1. ordered Ba₀.₅Sr₁.₅Pb (Pmc2₁): r2SCAN mean Bader basin volume (Ba) 34.5 Å³, mean Bader basin volume (Sr) 25.0 Å³, mean Bader basin volume (Pb) 67.8 Å³
2. AlCu₆Ge (Pmm2): r2SCAN superconducting temperature at other mu star (0.10) 0.00 K, superconducting temperature at other mu star (0.16) 0.00 K
3. GeSb₂Sc₆Se₃ (C2/m): r2SCAN unscreened plasma energy of free electrons 3.67 eV, least unscreened plasma energy over polarisations 3.54 eV, lowest plasmon 17.10 eV, sunlight absorbed by an opaque piece 59 %, daylight through a 10 nm film 37 %, width of hyperbolic range 0.00 eV
4. BiTeY₃ (Pnma): r2SCAN+rVV10 formation energy -1.08 eV per atom
5. Au₇Cu₃ (C2/m): r2SCAN electrons per atom (filled shells, Cu 3d) 9.8, band centre from the Fermi level (filled shells, Cu 3d) -2.35 eV, electrons per atom (filled shells, Au 5d) 9.8, band centre from the Fermi level (filled shells, Au 5d) -4.62 eV
6. CdCl₈SnSr₂ (P2/m): r2SCAN+rVV10 energy above hull 75 meV/atom, cohesive energy 3.65 eV/atom, density 3.25 g/cm³, formation energy with spin-orbit coupling -2.051 eV/atom
7. CaCuGeLa (F-43m): r2SCAN calculated band gap 0.00 eV
8. La3Rh7Ir2 (R-3m), 193Ir Mössbauer spectrum: r2SCAN isomer shift against Ir metal (Ir) 0.76 mm/s